According to r2SCAN meta-GGA, alpha-sodium amide [Fddd, No. 70] has a largest phonon frequency in the Brillouin zone of 3457 cm⁻¹.
According to r2SCAN meta-GGA, BaTiSeS2 [C2221] (remark: has imaginary modes; may be too low, without LO-TO splitting) has a largest phonon frequency in the Brillouin zone of 443 cm⁻¹.
At the r2SCAN+U level, InGaCrF6 [C2, No. 5] shows a largest phonon frequency in the Brillouin zone of 546 cm⁻¹, a highest longitudinal-optic mode frequency at the Brillouin zone centre of 543 cm⁻¹, a centroid of the phonon DOS of 247 cm⁻¹, a Debye temperature from the mean phonon frequency of 474 K, a width of the widest forbidden frequency range between phonon bands of 29 cm⁻¹ and an E_ZPE of 45.9 meV/atom.
At the r2SCAN meta-GGA level, MgMoN2 [P63/mmc] shows a largest phonon frequency in the Brillouin zone of 798 cm⁻¹, a highest longitudinal-optic mode frequency at the Brillouin zone centre of 798 cm⁻¹, a centroid of the phonon DOS of 456 cm⁻¹, a Debye temperature from the mean phonon frequency of 874 K, a width of the widest forbidden frequency range between phonon bands of 55 cm⁻¹ and an E_ZPE of 84.8 meV/atom.
According to r2SCAN+U, WO(PO4) [P212121, No. 19] has a largest phonon frequency in the Brillouin zone of 1243 cm⁻¹, a centroid of the phonon DOS of 484 cm⁻¹, a Debye temperature from the mean phonon frequency of 928 K, a width of the widest forbidden frequency range between phonon bands of 161 cm⁻¹, an E_ZPE of 89.9 meV/atom and a specific heat capacity at constant volume cV (T = 298 K) of 0.390 J g⁻¹ K⁻¹.
At the r2SCAN+rVV10 level, Cs2Rb2ZnBi2 [R-3m, No. 166] shows a largest phonon frequency in the Brillouin zone of 263 cm⁻¹, a highest longitudinal-optic mode frequency at the Brillouin zone centre of 263 cm⁻¹, a centroid of the phonon DOS of 64 cm⁻¹, a Debye temperature from the mean phonon frequency of 122 K, a width of the widest forbidden frequency range between phonon bands of 141 cm⁻¹ and an E_ZPE of 11.8 meV/atom.
At the r2SCAN+rVV10 level, Al2Se2S [C2/m, No. 12] shows a largest phonon frequency in the Brillouin zone of 489 cm⁻¹, a highest longitudinal-optic mode frequency at the Brillouin zone centre of 489 cm⁻¹, a centroid of the phonon DOS of 224 cm⁻¹, a Debye temperature from the mean phonon frequency of 430 K, a width of the widest forbidden frequency range between phonon bands of 7 cm⁻¹ and an E_ZPE of 41.7 meV/atom.
According to r2SCAN+U, MnAlIrO6 [P-31c, No. 163] (remark: may be too low, without LO-TO splitting) has a largest phonon frequency in the Brillouin zone of 672 cm⁻¹.